antimonene monolayer contacted by Au (110) by r²SCAN+rVV10 => unrelaxed work of separation 1.09 J/m², spacing 2.36 Å, work function of the contact 5.06 eV, change of vacuum level on adding the sheet -0.803 eV
AgTaZr [P4/nmm, no. 129] by DFT (r2SCAN) => states at the Fermi level per eV per atom of its element (Zr 4d) 1.02, states at the Fermi level per eV per atom of its element (Ta 5d) 0.96, states at the Fermi level per eV per atom of its element (Ag 4d) 0.049
Cu2ScO4 [I41/a] by DFT (r2SCAN) => specific heat at 300 K 0.571 J/(g K)
cubic Co2FeAl (100) on a cubic NdZn (100) substrate by r²SCAN+rVV10 => work of separation 3.73 J/m², shortest distance across 2.36 Å, contact potential 0.0336 eV